Calculated properties

AgNi(CO₃)₂ in C2/c / r²SCAN+U / total spin moment 0.00 μB/formula unit
ZrAu₂ in I4/mmm / r²SCAN (remark: in its own antiferromagnetic order) / net magnetic moment 0.00 μB/formula unit
Li₄OsH₆ in R-3c / r²SCAN / total spin moment 0.00 μB/formula unit
SrNpIrO₆ in P-31c / r²SCAN+U / magnetic moment 0.00 μB/formula unit
LiAl(BF₄)F₃ in R3 / r²SCAN+rVV10 / magnetic moment 0.00 μB per formula unit
CsCl-type CsI in Pm-3m / r²SCANh / net magnetic moment 0.00 μB per formula unit
W2FePt9 in P4/mmm / r²SCAN+rVV10 (remark: another spin order may be lower) / magnetic moment 2.01 μB/formula unit
La₂RhSi₂ in C2/m / r²SCAN / magnetic moment 0.00 μB per formula unit
Mn₃FeAl₂B₄ in Cm / r²SCAN (remark: doubtful; another spin order may be lower) / net magnetic moment 3.02 μB per formula unit
TaCoPd₂ in Amm2 / r²SCAN / total spin moment 0.00 μB/formula unit
La₂Mg₂Co₁₅ in R-3m / r²SCAN / magnetic moment 23.87 μB per formula unit
RbAlF₄ in Pmmn / r²SCAN / total magnetic moment per formula unit 0.00 μB